{"compound": "HgCdTe2", "space_group": "R3m", "method": "r²SCAN+rVV10", "electron mass (in the ab plane) [m_e]": 0.027, "electron mass (along c) [m_e]": 0.032}
{"compound": "monoclinic Ca2Sb2Zn", "space_group": "P21/c", "method": "r²SCAN+rVV10", "electron mass (along a) [m_e]": 0.24, "electron mass (along b) [m_e]": 1.1, "electron mass (normal to the ab plane) [m_e]": 2.6}
{"compound": "monoclinic BaInP2Rb", "space_group": "C2/m", "method": "r²SCAN+rVV10", "electron mass (along b) [m_e]": 0.18, "electron mass (at 12° from the normal to the bc plane) [m_e]": 0.23, "electron mass (at 12° from c) [m_e]": 0.35}
{"compound": "monoclinic CrO12SbSe4", "space_group": "P21/c", "method": "r²SCAN+U", "electron mass (at 16° from [10−1]) [m_e]": 0.86, "electron mass (along b) [m_e]": 0.97, "electron mass (at 16° from [101]) [m_e]": 2.9}
{"compound": "Ag3FeF7", "space_group": "Cm", "method": "r²SCAN+U", "electron mass (at 20° from the normal to the bc plane) [m_e]": 1.4, "electron mass (at 20° from c) [m_e]": 13, "electron mass (along b) [m_e]": 16}
{"compound": "monoclinic FrLi3S2", "space_group": "C2/m", "method": "r2SCAN", "electron mass (at 20° from [10−1]) [m_e]": 0.32, "electron mass (along b) [m_e]": 0.37, "electron mass (at 17° from [101]) [m_e]": 0.38}
{"compound": "AgGa(SeO3)2", "space_group": "Pnma", "method": "r2SCAN", "electron mass (along b) [m_e]": 0.47, "electron mass (along c) [m_e]": 0.97, "electron mass (along a) [m_e]": 1.2}
{"compound": "monoclinic Br8Fe2NaTl", "space_group": "C2/m", "method": "r²SCAN+U+rVV10", "electron mass (along a) [m_e]": 41, "electron mass (along b) [m_e]": 43}
{"compound": "NaWBr6", "space_group": "C2/c", "method": "r²SCAN+U+rVV10", "electron mass (along b) [m_e]": 1.0, "electron mass (along a) [m_e]": 1.1}
{"compound": "tetragonal CrGaO6Ta", "space_group": "P42nm", "method": "r²SCAN+U", "electron mass (in the ab plane) [m_e]": 6.4, "electron mass (along c) [m_e]": 6.7}
{"compound": "CsKBiF6", "space_group": "P-31c", "method": "r2SCAN", "electron mass (in the ab plane) [m_e]": 3.1, "electron mass (along c) [m_e]": 3.4}
{"compound": "monoclinic Br8Cs2Th", "space_group": "C2/m", "method": "r²SCAN+rVV10", "electron mass (at 3° from a) [m_e]": 4.0, "electron mass (at 3° from the normal to the ab plane) [m_e]": 39}